First-principles data

formula; space group; system; theory; remark; result
TiWB; Cmcm; -; r²SCAN; metallic, and in good metals electrons carry most of the heat; "electronic thermal conductivity by Wiedemann Franz at 300 K 57 W/(m K); bulk over shear modulus 1.77; longitudinal sound speed 6.34 km/s; transverse sound speed 3.60 km/s; mean sound speed 4.00 km/s; Debye temperature 516 K; minimum lattice thermal conductivity 1.4 W/(m K)"
D03 TaW3; -; T = 300 K; r²SCAN; "metallic, and in good metals electrons carry most of the heat; the lattice part leaves out scattering by electrons, so may be too high"; "electronic thermal conductivity by Wiedemann Franz at 300 K 160 W/(m K); lattice thermal conductivity 130 W/(m K); isotopically pure lattice thermal conductivity 160 W/(m K); lattice thermal conductivity in 100 nm grains 49 W/(m K); lattice thermal diffusivity 54 mm²/s; isochoric heat capacity 2.41 MJ/(m³ K); heat capacity weighted anharmonic linewidth percent of frequency 0.074"